Computed values

Q: What does r2SCAN+rVV10 give for ZnHg₃Te₄ in I4̄2m, No. 121?
A: The unit cell volume is 527.5 Å³ and the number of formula units Z is 2.

Q: What does DFT-PBEsol give for B3AlN2As2 in Pm?
A: The volume of the unit cell is 87.43 Å³, the number of formula units Z is 1 and the volume per atom is 10.93 Å³.

Q: What does PBEsol+D3 give for Zn₃PbS₂Se₂ in Cmm2, No. 35?
A: The unit cell volume (Z = 2) is 358.3 Å³ and the volume per atom is 22.39 Å³.

Task: estimate the DFT (r2SCAN) result for rock-salt ZrC.
Answer: unit cell volume 104.6 Å³ and number of atoms in the cell 8

Task: estimate the DFT (r2SCAN) result for Al₂In₂N₃As in C2, No. 5.
Answer: conventional cell volume 243.3 Å³, number of formula units Z 2 and volume per atom 15.20 Å³

Task: estimate the WC result for Na₃InSe₂ in Pmmm, No. 47 (remark: doubtful: the k-mesh, or the interpolation on it, may be too coarse).
Answer: unit cell volume 187.2 Å³, number of formula units Z 1 and volume per atom 31.21 Å³

Task: estimate the DFT (r2SCAN) result for NbTaTe₅Se₃ in P1, No. 1.
Answer: unit cell volume (10 atoms) 275.2 Å³

Task: estimate the DFT-PBEsol result for VTiLa₂S₆ in Fm3̄m, No. 225.
Answer: cell volume (Z = 4) 785.1 Å³

Task: estimate the DFT-PBEsol result for Bi₄Mg₅Sr in P3̄m1, No. 164.
Answer: volume of the unit cell 294.4 Å³ and number of formula units Z 1

Q: What does PET-OMAD-S (machine-learned potential) give for Ta₃GeC in Cmcm, No. 63?
A: The cell volume V is 287.2 Å³ and the number of formula units Z is 4.

Q: What does PET-OMat-S (machine-learned potential) give for γ-TiAl in P4/mmm?
A: The conventional cell volume (Z = 1) is 32.46 Å³ and the volume per atom is 16.23 Å³.

Q: What does DFT-PBEsol give for MnAg7AuCu2 in Cm?
A: The unit cell volume (Z = 2) is 342.4 Å³.

Task: estimate the DFT (r2SCAN) result for BiSr₂AgS₄ in Cmmm, No. 65.
Answer: volume of the conventional unit cell 403.8 Å³ and number of atoms in the cell 16

Q: What does PBEsol+D3(BJ) give for In₈Te₂Se₃S₃ in P3m1, No. 156?
A: The cell volume is 439.0 Å³ and the number of atoms in the cell is 16.

Task: estimate the DFT-PBE result for PbI₂ in P3̄m1, No. 164.
Answer: unit cell volume 148.4 Å³ and number of formula units Z 1

Task: estimate the r2SCAN+rVV10 result for C₇H₁₂N₄O₃S in P2₁, No. 4.
Answer: conventional cell volume (54 atoms) 484.4 Å³

Task: estimate the DFT-PBEsol result for Ta2Ru in I4/mmm.
Answer: unit cell volume 97.20 Å³ and number of formula units Z 2

Task: estimate the DFT (r2SCAN) result for K3LiMg2Mn2Zn7P8Te in Cm.
Answer: volume of the unit cell (Z = 2) 1027 Å³

Q: What does r2SCAN+D3(BJ) give for ReF6 in R-3 (remark: doubtful)?
A: The cell volume (hexagonal axes) is 293.9 Å³ and the number of formula units Z is 3.

Task: estimate the MACE-MPA-0 (machine-learned potential) result for PdNiK₄Te₄ in C2/m, No. 12.
Answer: unit cell volume (Z = 2) 665.2 Å³ and volume per atom 33.26 Å³

Task: estimate the DFT (r2SCAN) result for InCa₃P₃ in Pnma, No. 62.
Answer: unit cell volume (28 atoms) 675.6 Å³

Q: What does BEEF-vdW give for Ga₄Ru₅Mn in P4/mmm, No. 123?
A: The cell volume V is 138.6 Å³, the number of formula units Z is 1 and the volume per atom is 13.86 Å³.

Q: What does DFT (r2SCAN) give for CrW in Pm3̄m, No. 221?
A: The unit cell volume (Z = 1) is 27.29 Å³.

Q: What does DFT-PBEsol give for MgMnIn₂F₆ in Fm3̄m, No. 225?
A: The conventional cell volume is 566.4 Å³ and the number of formula units Z is 4.